DFT results

## HfIrCu4 [#216]
r²SCAN results
reflectance at 450 nm: 53 %
reflectance at 550 nm: 49 %
reflectance at 633 nm: 49 %
reflectance at 650 nm: 49 %

## Nb5Ga2Ge [#140]
r²SCAN results
reflectance at 450 nm: 53 %
reflectance at 550 nm: 54 %
reflectance at 633 nm: 54 %
reflectance at 650 nm: 54 %

## La2RhPd3As4 [#115]
r²SCAN results
reflectance at 450 nm: 46 %
reflectance at 550 nm: 45 %
reflectance at 633 nm: 43 %
reflectance at 650 nm: 44 %

## Sr2Rh3AgSn4 [#115]
r²SCAN results
reflectance at 450 nm: 43 %
reflectance at 550 nm: 58 %
reflectance at 633 nm: 59 %
reflectance at 650 nm: 60 %

## Ru3GaAl2 [#65]
r²SCAN results
reflectance at 450 nm: 38 %
reflectance at 550 nm: 23 %
reflectance at 633 nm: 56 %
reflectance at 650 nm: 65 %

## CaPdAu [#74]
r²SCAN results
reflectance at 450 nm: 57 %
reflectance at 550 nm: 61 %
reflectance at 633 nm: 67 %
reflectance at 650 nm: 67 %

## Sr2MgPd3Ge4 [#115]
r²SCAN results
reflectance at 450 nm: 39 %
reflectance at 550 nm: 64 %
reflectance at 633 nm: 66 %
reflectance at 650 nm: 67 %

## LaCo2Cu [#166]
r²SCAN results
reflectance at 450 nm: 53 %
reflectance at 550 nm: 59 %
reflectance at 633 nm: 57 %
reflectance at 650 nm: 57 %

## Mg6CuSi [Amm2]
r²SCAN results
reflectance at 450 nm: 77 %
reflectance at 550 nm: 70 %
reflectance at 633 nm: 74 %
reflectance at 650 nm: 75 %

## La5Bi4Se [Immm]
r²SCAN+rVV10 results
reflectance at 450 nm: 37 %
reflectance at 550 nm: 37 %
reflectance at 633 nm: 36 %
reflectance at 650 nm: 36 %

## MgAg6Ge [P4/mmm]
r²SCAN results
reflectance at 450 nm: 57 %
reflectance at 550 nm: 80 %
reflectance at 633 nm: 82 %
reflectance at 650 nm: 82 %

## Ca4BiAsN [#63]
r²SCAN+rVV10 results
reflectance at 450 nm: 24 %
reflectance at 550 nm: 15 %
reflectance at 633 nm: 8 %
reflectance at 650 nm: 7 %

## Sr2AgAu [#11]
r²SCAN results
reflectance at 450 nm: 46 %
reflectance at 550 nm: 52 %
reflectance at 633 nm: 55 %
reflectance at 650 nm: 55 %

## TiCoNi2 [#139]
r²SCAN results
reflectance at 450 nm: 61 %
reflectance at 550 nm: 57 %
reflectance at 633 nm: 59 %
reflectance at 650 nm: 59 %

## Mg3HfZr3 [#176]
r²SCAN results
reflectance at 450 nm: 59 %
reflectance at 550 nm: 56 %
reflectance at 633 nm: 54 %
reflectance at 650 nm: 54 %

## Ba2Pd4Bi3Sb [#115]
r²SCAN+rVV10 results
reflectance at 450 nm: 35 %
reflectance at 550 nm: 37 %
reflectance at 633 nm: 54 %
reflectance at 650 nm: 54 %

## Mg5CuZn [P4/mmm]
r²SCAN results
reflectance at 450 nm: 81 %
reflectance at 550 nm: 78 %
reflectance at 633 nm: 75 %
reflectance at 650 nm: 73 %

## BaMg3Rh2 [#191]
r²SCAN results
reflectance at 450 nm: 50 %
reflectance at 550 nm: 47 %
reflectance at 633 nm: 42 %
reflectance at 650 nm: 43 %

## BaSrPdPt [Amm2]
r²SCAN results
reflectance at 450 nm: 44 %
reflectance at 550 nm: 43 %
reflectance at 633 nm: 41 %
reflectance at 650 nm: 42 %

## AgSF [#2]
r²SCAN results
reflectance at 450 nm: 30 %
reflectance at 550 nm: 42 %
reflectance at 633 nm: 42 %
reflectance at 650 nm: 43 %

## PdCu2Ag [#65]
r²SCAN results
reflectance at 450 nm: 57 %
reflectance at 550 nm: 64 %
reflectance at 633 nm: 68 %
reflectance at 650 nm: 68 %

## La2PdZn2 [#12]
r²SCAN results
reflectance at 450 nm: 52 %
reflectance at 550 nm: 60 %
reflectance at 633 nm: 62 %
reflectance at 650 nm: 63 %

## Ta2Ru3Pt3 [#47]
r²SCAN results
reflectance at 450 nm: 61 %
reflectance at 550 nm: 61 %
reflectance at 633 nm: 59 %
reflectance at 650 nm: 59 %

## YNi2Sn [#194]
r²SCAN results
reflectance at 450 nm: 37 %
reflectance at 550 nm: 46 %
reflectance at 633 nm: 52 %
reflectance at 650 nm: 53 %